Ti3Sn in Cmcm, orthorhombic; GGA-PBEsol; conventional cell volume (Z = 4) 276.8 Å³; volume per atom 17.30 Å³
ScMnPb in P6_3/mmc, hexagonal; r²SCAN; unit cell volume (Z = 2) 124.4 Å³
CsTlCl3 in Fm-3m, cubic; GGA-PBEsol; volume of the unit cell 1343 Å³; number of atoms in the cell 40
RbAgS3 in C2/c; HSE; unit cell volume (20 atoms) 591.6 Å³
Cs3AuSe in P6_3/mmc, hexagonal; GGA-PBEsol; unit cell volume 524.5 Å³; number of atoms in the cell 10
Tb3Cr3Te4 in R-3m, rhombohedral; r²SCAN; unit cell volume (hexagonal axes) 730.5 Å³; number of atoms in the cell 30
orthorhombic perovskite BaTiO3; SevenNet-l3i5 (machine-learned potential); conventional cell volume (Z = 2) 135.7 Å³
Fe3GaO6 in P3, trigonal; HSE; volume of the conventional unit cell 298.8 Å³; number of formula units Z 3; volume per atom 9.960 Å³
MgPa2O6 in C2/c, monoclinic; HSE; volume of the conventional unit cell (Z = 4) 444.2 Å³
Pt5Ag in Cmmm, orthorhombic; HSE; cell volume V 184.9 Å³; number of atoms in the cell 12
ZnIn2SnO6 in R-3; SevenNet-l3i5 (machine-learned potential); unit-cell volume (hexagonal axes) 388.3 Å³; number of formula units Z 3; volume per atom 12.94 Å³
Ti3MoN4 in C2/m; SOGGA; unit cell volume 149.8 Å³; number of formula units Z 2; volume per atom 9.362 Å³